{"formula": "Ba8In8O19", "sg": "#8", "xc": "r2SCAN meta-GGA", "stiffness coefficient c46 [GPa]": -1.8}
{"formula": "PdAg", "sg": "#227", "xc": "r2SCAN meta-GGA", "stiffness coefficient c11 [GPa]": 179, "stiffness coefficient c12 [GPa]": 125, "stiffness coefficient c44 [GPa]": 67.7}
{"formula": "Zn2GaAl", "sg": "#12", "xc": "r2SCAN meta-GGA", "stiffness coefficient c11 [GPa]": 102, "stiffness coefficient c12 [GPa]": 86.9, "stiffness coefficient c13 [GPa]": 69.1, "stiffness coefficient c22 [GPa]": 105, "stiffness coefficient c23 [GPa]": 49.4, "stiffness coefficient c33 [GPa]": 130}
{"formula": "Cu2RhSe4", "sg": "#10", "xc": "r2SCAN meta-GGA", "stiffness coefficient c11 [GPa]": 149, "stiffness coefficient c12 [GPa]": 52.5, "stiffness coefficient c13 [GPa]": 46.8, "stiffness coefficient c22 [GPa]": 134, "stiffness coefficient c23 [GPa]": 89.1, "stiffness coefficient c33 [GPa]": 129}
{"formula": "Ag2MgTiS4", "sg": "I-4", "xc": "r2SCAN meta-GGA", "stiffness coefficient c16 [GPa]": 0.5}
{"formula": "CrVSe4", "sg": "P2/m", "xc": "r2SCAN+rVV10", "stiffness coefficient c44 [GPa]": 8.5, "stiffness coefficient c55 [GPa]": 8.4, "stiffness coefficient c66 [GPa]": 39.4, "stiffness coefficient c15 [GPa]": 0.2, "stiffness coefficient c25 [GPa]": -0.5, "stiffness coefficient c35 [GPa]": 0.2}
{"formula": "SrPt4Ge2", "sg": "P42/mnm", "xc": "r2SCAN meta-GGA", "stiffness coefficient c11 [GPa]": 207, "stiffness coefficient c12 [GPa]": 129, "stiffness coefficient c13 [GPa]": 132, "stiffness coefficient c33 [GPa]": 240, "stiffness coefficient c44 [GPa]": 56.6, "stiffness coefficient c66 [GPa]": 72.7}
{"formula": "Cr3CN", "sg": "#63", "xc": "r2SCAN meta-GGA", "stiffness coefficient c44 [GPa]": 64.0, "stiffness coefficient c55 [GPa]": 131, "stiffness coefficient c66 [GPa]": 153}
{"formula": "KSrCrO4", "sg": "Pnma", "xc": "r2SCAN+U", "remark": "elastically unstable", "stiffness coefficient c11 [GPa]": 125, "stiffness coefficient c12 [GPa]": 35.0, "stiffness coefficient c13 [GPa]": 36.7, "stiffness coefficient c22 [GPa]": 93.5, "stiffness coefficient c23 [GPa]": 36.3, "stiffness coefficient c33 [GPa]": 120}
{"formula": "CaZn2(O2)(PO4)2", "sg": "#15", "xc": "r2SCAN meta-GGA", "stiffness coefficient c11 [GPa]": 85.8, "stiffness coefficient c12 [GPa]": 50.6, "stiffness coefficient c13 [GPa]": 34.3, "stiffness coefficient c22 [GPa]": 68.4, "stiffness coefficient c23 [GPa]": 33.4, "stiffness coefficient c33 [GPa]": 87.7}
{"formula": "Na2U2SiO8F2", "sg": "#141", "xc": "r2SCAN meta-GGA", "stiffness coefficient c11 [GPa]": 152, "stiffness coefficient c12 [GPa]": 22.0, "stiffness coefficient c13 [GPa]": 49.4, "stiffness coefficient c33 [GPa]": 158, "stiffness coefficient c44 [GPa]": 28.2, "stiffness coefficient c66 [GPa]": 7.5}
{"formula": "V6GeAs", "sg": "#200", "xc": "r2SCAN meta-GGA", "stiffness coefficient c11 [GPa]": 373, "stiffness coefficient c12 [GPa]": 120, "stiffness coefficient c44 [GPa]": 84.0}
{"formula": "MgTlSb", "sg": "Pnma", "xc": "r2SCAN+rVV10", "stiffness coefficient c11 [GPa]": 53.1, "stiffness coefficient c12 [GPa]": 23.0, "stiffness coefficient c13 [GPa]": 27.5, "stiffness coefficient c22 [GPa]": 65.7, "stiffness coefficient c23 [GPa]": 31.8, "stiffness coefficient c33 [GPa]": 55.4}
{"formula": "Ca4LuO(BO3)3", "sg": "#8", "xc": "r2SCAN meta-GGA", "stiffness coefficient c11 [GPa]": 189, "stiffness coefficient c12 [GPa]": 74.8, "stiffness coefficient c13 [GPa]": 85.1, "stiffness coefficient c22 [GPa]": 194, "stiffness coefficient c23 [GPa]": 72.7, "stiffness coefficient c33 [GPa]": 170}
{"formula": "Sr2ZrVO6", "sg": "#14", "xc": "r2SCAN+U", "stiffness coefficient c11 [GPa]": 285, "stiffness coefficient c12 [GPa]": 118, "stiffness coefficient c13 [GPa]": 125, "stiffness coefficient c22 [GPa]": 288, "stiffness coefficient c23 [GPa]": 104, "stiffness coefficient c33 [GPa]": 278}
{"formula": "YInSe3", "sg": "#160", "xc": "r2SCAN+rVV10", "stiffness coefficient c11 [GPa]": 77.3, "stiffness coefficient c12 [GPa]": 29.6, "stiffness coefficient c13 [GPa]": 20.9, "stiffness coefficient c33 [GPa]": 44.2, "stiffness coefficient c44 [GPa]": 10.3, "stiffness coefficient c14 [GPa]": 0.9}
{"formula": "CuCr4Se8", "sg": "#216", "xc": "r2SCAN meta-GGA", "stiffness coefficient c11 [GPa]": 88.2, "stiffness coefficient c12 [GPa]": 42.1, "stiffness coefficient c44 [GPa]": 28.0}
{"formula": "Ca2AgN", "sg": "#63", "xc": "r2SCAN meta-GGA", "stiffness coefficient c44 [GPa]": 34.2, "stiffness coefficient c55 [GPa]": 32.0, "stiffness coefficient c66 [GPa]": 28.1}
{"formula": "Sc2Ga3Al", "sg": "#69", "xc": "r2SCAN meta-GGA", "stiffness coefficient c44 [GPa]": 67.2, "stiffness coefficient c55 [GPa]": 74.0, "stiffness coefficient c66 [GPa]": 75.5}
{"formula": "Ba2Pt7O18", "sg": "P-1", "xc": "r2SCAN meta-GGA", "stiffness coefficient c45 [GPa]": 7.9, "stiffness coefficient c46 [GPa]": -6.9, "stiffness coefficient c56 [GPa]": 7.8}
{"formula": "MnV(PO4)2F2", "sg": "#2", "xc": "r2SCAN+U", "stiffness coefficient c24 [GPa]": -34.8, "stiffness coefficient c25 [GPa]": -9.0, "stiffness coefficient c26 [GPa]": 17.3, "stiffness coefficient c34 [GPa]": -16.3, "stiffness coefficient c35 [GPa]": 3.8, "stiffness coefficient c36 [GPa]": 9.6}
{"formula": "Sr2CaP2", "sg": "#36", "xc": "r2SCAN+rVV10 and r2SCAN", "stiffness coefficient c44 [GPa]": 24.6, "stiffness coefficient c55 [GPa]": 29.3, "stiffness coefficient c66 [GPa]": 26.2}
{"formula": "AuSbS2", "sg": "#2", "xc": "r2SCAN+rVV10", "stiffness coefficient c24 [GPa]": 8.7, "stiffness coefficient c25 [GPa]": 10.3, "stiffness coefficient c26 [GPa]": 40.2, "stiffness coefficient c34 [GPa]": -6.5, "stiffness coefficient c35 [GPa]": 3.2, "stiffness coefficient c36 [GPa]": 1.4}
{"formula": "Ca3Ni4Si2", "sg": "#12", "xc": "r2SCAN meta-GGA", "stiffness coefficient c44 [GPa]": 58.3, "stiffness coefficient c55 [GPa]": 21.2, "stiffness coefficient c66 [GPa]": 28.1, "stiffness coefficient c15 [GPa]": -9.5, "stiffness coefficient c25 [GPa]": 6.6, "stiffness coefficient c35 [GPa]": 7.4}